Computed values

SrAgBi$_{2}$ [P4/nmm, No. 129]
functional: r²SCAN+rVV10
total DOS at the Fermi energy calculated with SOC: 0.56 per eV per atom

MgSc2O4 [Fd-3m]
functional: r2SCAN
mean atomic volume: 12 A^3/atom

K$_{4}$Au$_{2}$SbAs [Amm2, No. 38]
functional: r²SCAN+rVV10
density-of-states mass of conduction electrons: 0.43 m0
N$_{c}$ at 300 K: 7e+18 per cm³
spacing of the two lowest CBs: 0.47 eV
m$_{h}$: 2.0 m0
m*$_{DOS}$,h: 2.1 m0
effective density of states in the valence band at 300 K: 7.7e+19 per cm³

Hf$_{2}$MnZn$_{6}$ [P-3m1, No. 164]
functional: r2SCAN
plasma energy ħω_p: 2.74 eV
√⟨v_F²⟩: 2.96 ×10⁵ m/s
interconnect figure of merit ρλ: 21.5 ×10⁻¹⁶ Ω m²
minimum unscreened plasma frequency: 2.39 eV
plasma frequency along the direction where it is highest: 2.90 eV
ρλ product along the best axis: 19.9 ×10⁻¹⁶ Ω m²

Rb2ZrAs2S6 [P-3]
functional: HSE06
calculated lowest direct bandgap: 2.53 eV
calculated energy gap including spin-orbit interaction: 2.49 eV

Cr (110)/Ti-terminated Ti$_{3}$AlC$_{2}$ (0001)
functional: r²SCAN+rVV10
work of separation W$_{sep}$: 4.22 J/m²
W$_{ad}$ (capped at 2γ_metal): 4.22 J/m²
vertical distance across the interface: 2.44 Å

CsNdO2 [P63/mmc], at 300 K
functional: r2SCAN
phonon thermal conductivity in the a direction inside one 100 nm grain: 4.9 W/m·K
intragrain lattice thermal conductivity along b for a grain size of 100 nm: 4.9 W/m·K
intragrain lattice thermal conductivity along c for a grain size of 100 nm: 2.6 W/m·K

Ti2PtAl3 [Cmmm]
functional: r2SCAN
magnetic moment per atom: 0.0 μB per atom

Ba$_{2}$UNiO$_{6}$ [Fm-3m, No. 225]
functional: PBEsol
enthalpy of formation: -2.7 eV/atom

KAgCd [Imm2, No. 44]
functional: r²SCAN with the coupling to phonons
Sommerfeld constant γ from r2SCAN: 3.18 mJ/(mol K²)

LaSe (100) grown on Cu (110), lattice match 3
functional: r²SCAN+rVV10
work of separation W$_{sep}$: 1.66 J/m²
closest atomic contact across the interface: 2.61 Å
contact potential difference Φ(LaSe) − Φ(Cu): -2.17 eV

LaCaCu$_{2}$Ga$_{2}$ [P-3m1, No. 164], using the SrCaCu$_{2}$Ga$_{2}$ cell parameters
functional: HSE06
calculated energy band gap: 0.0 eV

HgGa$_{4}$P$_{4}$Se [R3m, No. 160], gallium-site magnesium (Mg$_\text{Ga}$), 3a site, fractional coordinates 0, 0, 0.59, growth limit where the defect forms most readily
functional: r²SCAN with HSE06 band edges
midgap formation energy: 0.81 eV

chalcopyrite MgSiN2 [I-42d], at 600 K
functional: r2SCAN
frequency ω at which the normalized cumulative κ$_{L}$ reaches 50%: 146 cm⁻¹
frequency ω at which the normalized cumulative κ$_{L}$ reaches 90%: 361 cm⁻¹

AgPdTe$_{2}$ [Pmma, No. 51]
functional: r2SCAN
plasma energy ħω_p: 4.48 eV
√⟨v_F²⟩: 6.12 ×10⁵ m/s
interconnect figure of merit ρλ: 16.2 ×10⁻¹⁶ Ω m²
minimum unscreened plasma frequency: 3.76 eV
plasma frequency along the direction where it is highest: 5.04 eV
ρλ product along the best axis: 13.1 ×10⁻¹⁶ Ω m²

Na$_{2}$HgPdF$_{6}$ [P1, No. 1]
functional: r2SCAN
⟨q$_{Bader}$⟩(Na): 0.91 e
⟨q$_{Bader}$⟩(Hg): 1.30 e
⟨q$_{Bader}$⟩(Pd): 1.11 e
⟨q$_{Bader}$⟩(F): -0.71 e